DFT results

According to PET-OMAD-S+D3(BJ) (machine-learned potential), Sn$_3$S$_2$Se$_4$ (space group P$\bar{3}$m1, #164) (remark: doubtful: it relaxed to a cell whose proportions differ from the given one's by over 8%) has a volume of the unit cell (Z = 1) of 203.8 Å³.
At the DFT-PBEsol level, Cd2HgZnSe4 (space group I-4) shows a volume of the unit cell of 427.4 Å³, a number of atoms in the cell of 16 and a volume per atom of 26.71 Å³.
At the DFT-PBEsol level, hexagonal La2O3 (space group P-3m1) shows a volume of the unit cell of 79.69 Å³ and a number of atoms in the cell of 5.
According to HISS, TiMoN (space group Pmn2$_1$, #31) has a volume of the unit cell of 69.89 Å³, a number of atoms in the cell of 6 and a volume per atom of 11.65 Å³.
According to PBE+D3(BJ), As$_2$Se$_3$ (arsenic triselenide) (space group P2$_1$/c, #14) has a volume of the unit cell (Z = 4) of 478.8 Å³.
At the DFT-PBEsol level, Pt$_5$Ni$_4$ (space group C2/m, #12) shows a volume of the unit cell (Z = 2) of 236.7 Å³.
According to MACE-MPA-0 (machine-learned potential), TiZr$_2$N$_3$ (space group I4/mmm, #139) has a volume of the unit cell (12 atoms) of 138.2 Å³.
At the DFT-r2SCAN level, RaMg(CO$_3$)$_2$ (space group R$\bar{3}$m, #166) shows a volume of the unit cell (hexagonal axes) of 377.1 Å³, a number of formula units Z of 3 and a volume per atom of 12.57 Å³.